DFT results

1. molybdenum dichloride dioxide (MoO2Cl2) [Cmc2_1]: r2SCAN meta-GGA net moment 0.00 μB/atom
2. Mg3FeInN4 [P2_1/c]: r2SCAN meta-GGA net moment 0.00 μB/atom
3. Hf2Ti2Fe3Ir [P4mm], m/n superlattice, m = 2, n = 2: DFT (PBEsol) (remark: doubtful) net moment 0.10 μB/atom
4. UFe2Si2 [I4/mmm], +2.25% biaxial strain in the (001) plane: DFT (PBEsol) net moment 0.12 μB/atom
5. LiAgZnSiO4 [I-4]: r2SCAN meta-GGA net moment 0.00 μB/atom
6. AgAu2BiO [P-1]: r²SCAN+rVV10 net moment 0.00 μB/atom
7. HfMnAl2 [Cmcm]: r2SCAN meta-GGA net moment 0.70 μB/atom
8. Co5Cr3O16 [Cm]: r²SCAN+U net moment 0.12 μB/atom
9. Ba2Sc8Pd6CuSb8S2 [P-4m2]: r2SCAN meta-GGA net moment 0.00 μB/atom
10. BaLaTe2 [R-3m]: r²SCAN+rVV10 net moment 0.00 μB/atom
11. BaV3O8 [C2/m], ε_biax = +2% in the (001) plane: BEEF-vdW net moment 0.08 μB/atom
12. CsMnS2 [C2/m]: r²SCAN+rVV10 net moment 0.00 μB/atom
13. Bi12ZnO20 [I23]: r2SCAN meta-GGA net moment 0.05 μB/atom
14. Eu2Cu2SiGe [P-6m2]: PBEsol+SOC net moment 2.17 μB/atom
15. 6H-TlNiF3: r²SCAN+U net moment 0.13 μB/atom; vs measured: saturation moment per atom = 0.084 μB (6H, 77 K)
16. Tl3GdI6 [C2]: r²SCAN+rVV10 net moment 0.70 μB/atom
17. Bi2V3(PO4)6 [P1]: r²SCAN+U net moment 0.09 μB/atom
18. wolframite-type ScNbO4 [P2/c]: HSE06 hybrid DFT net moment 0.00 μB/atom
19. Ruddlesden–Popper Sr4V3O10: r2SCAN meta-GGA net moment 0.18 μB/atom
20. In3Al5O12 [Ia-3d]: HSE06 hybrid DFT net moment 0.00 μB/atom
21. Cs2AgCrCl6 [Fm-3m]: r²SCAN+U+rVV10 net moment 0.00 μB/atom
22. Mn2FeZnC [P4/mmm]: DFT (PBEsol) net moment 1.16 μB/atom
23. URuGa5 [P4/mmm], +1.2% [110]/[001] shear strain: DFT (PBEsol) (remark: not the ground state) net moment 0.22 μB/atom
24. CaMn3(P2O7)2 [P2_1/c]: r²SCAN+U net moment 0.23 μB/atom
25. Sr4Zr4O11 [Pm]: r²SCAN+rVV10 net moment 0.00 μB/atom
26. Zr2Pt7Au [C2/m]: r2SCAN meta-GGA net moment 0.00 μB/atom
27. Ba4TiIr2O10 [Cmc21]: r2SCAN meta-GGA net moment 0.00 μB/atom
28. Mn12O5F19 [P1]: r²SCAN+U net moment 1.53 μB/atom
29. Mn6Ga2C [P4/mmm]: r2SCAN meta-GGA net moment 0.55 μB/atom
30. CdAlBiTe [R3m]: r2SCAN meta-GGA net moment 0.00 μB/atom
31. Cs2Cd3S4 [C2]: r2SCAN meta-GGA net moment 0.00 μB/atom
32. MgAl2As2S [Cmc21]: HSE06 hybrid DFT net moment 0.00 μB/atom